Calculated properties

vanadium selenide V3Se4 (space group C2/m, monoclinic), copper dissolved at low concentration | DFT-r2SCAN (remark: it replaces V) | dissolution energy at saturation 0.59 eV | ΔV on adding the solute -2.6 Å³ per solute atom
Zn2AcPN4 (space group I-42m, tetragonal), +2.25% (100) biaxial strain, out-of-plane dimension fixed | DFT-PBEsol | calculated energy gap 1.24 eV
aluminum sulfide Al11S16 (space group P-4m2, tetragonal) | DFT-r2SCAN | enthalpy of formation -1.20 eV atom⁻¹
Gd2Mg2O5 (space group P-3m1) | DFT-r2SCAN | theoretical density 6.29 g/cm3 | signed distance to the hull of all other phases (positive above) 80 meV per atom | cohesive energy 6.16 eV atom⁻¹
intermetallic TbCd2 (space group P6/mmm, hexagonal) | DFT-r2SCAN | average Bader charge of Tb 1.40 e | average Bader charge of Cd -0.70 e
intermetallic Hf2ZrZn (space group P4/mmm, tetragonal) | DFT-r2SCAN | color coordinate L* 80 | a* (CIELAB colour) 0.00 | CIE b* 6 | metric chroma C*_ab 6
calcium platinum silicide CaPtSi3 (space group I4mm, tetragonal) | DFT-r2SCAN | mean atoms-in-molecules (AIM) basin volume for Ca 13.1 Å^3 | mean atoms-in-molecules (AIM) basin volume for Pt 26.8 Å^3 | mean atoms-in-molecules (AIM) basin volume for Si 16.0 Å^3
Bi2SeS2 (space group Immm, orthorhombic), electron carriers | r²SCAN with spin–orbit coupling (remark: The undoped crystal's own electrons and holes change the coefficient by 10 μV/K or more up to 10¹⁹ per cm³ at 600 K and up to 10¹⁹ at 900 K, and the second set's often at heavier doping and lower temperature too. Those values hang on the gap, and on giving electrons and holes the same relaxation time. r2SCAN usually makes a gap too narrow. HSE06 gives these bands a gap of 0.41 eV) | maximum power factor divided by relaxation time at 300 K 9.3 ×10¹⁰ W/(m K² s) | maximum power factor divided by relaxation time at 600 K 25 ×10¹⁰ W/(m K² s) | maximum power factor divided by relaxation time at 900 K 45 ×10¹⁰ W/(m K² s)
Ca3Mn2Si3O12 (space group I41/a) | r²SCAN+U | Ca root mean square displacement (1D RMSD) at 0 K 0.046 Å | Mn root mean square displacement (1D RMSD) at 0 K 0.037 Å | Si root mean square displacement (1D RMSD) at 0 K 0.040 Å | O root mean square displacement (1D RMSD) at 0 K 0.054 Å
C14H11Br2N (space group P21, monoclinic) | r²SCAN+rVV10 | C11 13.3 GPa | C12 9.2 GPa | C13 7.4 GPa | C22 24.7 GPa | C23 10.6 GPa | C33 20.0 GPa
chromium zirconium titanium oxide CrZrTiO6 (space group P42nm, tetragonal) | r²SCAN+U | magnetic moment per atom 0.22 μ_B/atom
Tl3Mn2CrF9 (space group C2/m) | DFT-HSE06 | calculated direct band gap 2.60 eV | calculated band gap including spin-orbit coupling 2.38 eV
CuCrSbO6 (space group P42nm), at 600 K | r²SCAN+U | median mean free path of heat-carrying phonons 18 nm | median heat-carrier speed 3.8 km s⁻¹ | median relaxation time of heat-carrying phonons 4.2 ps
radium cerium oxide Ra2CeO4 (space group Pbam, orthorhombic) | DFT-r2SCAN | electric field gradient V_zz at Ra -33.5 ×10²¹ V/m² | η_Q(Ra) 0.22 | electric field gradient V_zz at Ce 23.8 ×10²¹ V/m² | η_Q(Ce) 0.18
copper aluminum chromium selenide CuAlCr4Se8 (space group F-43m, cubic) | DFT-r2SCAN | electron band mass 0.32 m_e
intermetallic TaNb8 (space group I4/mmm, tetragonal) | DFT-r2SCAN | enthalpy of formation 0.00 eV atom⁻¹
rubidium copper hafnium sulfide Rb2Cu2HfS4 (space group C222, orthorhombic), +1.5% [001] uniaxial strain | LDA+U | mean atomic volume 22.5 Å³/atom
CaMg3Sb2N6 (space group P1) | PET-OMat-S (machine-learned potential) | frequency of the lowest Γ-point optical mode (negative values denote imaginary frequencies) 132.5 cm-1
CuP2O6 (space group P2/c, monoclinic), (100) surface plane | the study of adsorption in HSE06+D4 (starting from r²SCAN+rVV10's structures) | energy of adsorption of H2O from the D4-corrected HSE06 hybrid functional -0.61 eV
gallium aluminum nitride Ga2AlN3 (space group Imm2, orthorhombic) | DFT-r2SCAN | electron band mass 0.24 m_e
ReRb3Br2F6 (space group C2/m, monoclinic) | DFT-r2SCAN | enthalpy of formation -2.37 eV atom⁻¹
CsYC2O6 (space group C2/c, monoclinic) | DFT-r2SCAN | electron band mass 1.20 m_e
Na2ScCO7P (space group P21/m, monoclinic) | DFT-r2SCAN | Sc 3d orbital occupancy per atom 1.1 | centroid of the occupied Sc 3d PDOS (E_VBM = 0) -3.41 eV | C 2p orbital occupancy per atom 1.4 | centroid of the occupied C 2p PDOS (E_VBM = 0) -5.44 eV | P 3p orbital occupancy per atom 1.0 | centroid of the occupied P 3p PDOS (E_VBM = 0) -5.25 eV
LiBaB3S6 (space group Cc) | DFT-r2SCAN | first moment of the normalized lithium partial phonon density of states 282 cm-1 | first moment of the normalized barium partial phonon density of states 77 cm-1 | first moment of the normalized boron partial phonon density of states 650 cm-1 | first moment of the normalized sulfur partial phonon density of states 255 cm-1
NaGdS2O8 (space group P21/m, monoclinic) | r²SCAN shifted to the HSE06 gap | refractive index n along [010] at λ = 589 nm 1.58 | refractive index n at 34° from [100] (λ = 589 nm) 1.58 | refractive index n for 589 nm light polarised at 41° to the c axis 1.63
radium gadolinium protactinium oxide Ra2GdPaO6 (space group Fm-3m, cubic) | DFT-r2SCAN | μ_Gd 6.84 μ_B
intermetallic LaCuZnIn (space group F-43m, cubic) | DFT-r2SCAN | N_5d(E_F) of La in states/(eV·La atom) 0.53 | N_4f(E_F) of La in states/(eV·La atom) 0.15 | N_3d(E_F) of Cu in states/(eV·Cu atom) 0.064 | N_3d(E_F) of Zn in states/(eV·Zn atom) 0.007 | N_5s(E_F) of In in states/(eV·In atom) 0.077 | N_5p(E_F) of In in states/(eV·In atom) 0.33
barium bismuth nitride Ba3BiN (space group R-3m, rhombohedral) | r²SCAN+rVV10 | theoretical density 6.28 g/cm3 | signed distance to the hull of all other phases (positive above) 11 meV per atom | cohesive energy 3.88 eV atom⁻¹
normal spinel In2MgS4, In-on-S antisite defect, in the growth limit that most favours this defect | r²SCAN with HSE06 band edges | E_f(q = +3, E_F = E_VBM) -3.16 eV | E_f(q = +2, E_F = E_VBM) -0.77 eV | E_f(q = +1, E_F = E_VBM) 1.17 eV | E_f(q = -1, E_F = E_VBM) 5.85 eV | E_f(q = -2, E_F = E_VBM) 8.56 eV | E_f(q = -3, E_F = E_VBM) 11.49 eV
thorium iron tin carbide ThFe2SnC (space group Cmcm, orthorhombic), double counting: fixed, bands: pbesol, kelvin: 600 | PBEsol+DMFT at 600 K with a fixed double counting | magnetic-ion contribution to the states at the poorer edge of the DMFT gap (0 if there is no gap or a wide band sets it) 0.00 %
C15H7F3N2OS (space group P-1, triclinic) | r²SCAN+rVV10 | calculated energy gap 2.90 eV
3R-ZrCl2 (space group R3m, rhombohedral), evaluated at temperature T = 600 K | r²SCAN+rVV10 | κ_ph 12 W/mK | isotopically pure κ_ph 13 W/mK | lattice thermal conductivity including grain-boundary scattering (100 nm grains) 8.5 W/mK | phonon thermal diffusivity D_ph 6.4 mm²/s | constant-volume heat capacity 1.89 MJ/(m³ K) | heat-capacity-weighted mean anharmonic linewidth relative to frequency (%) 0.93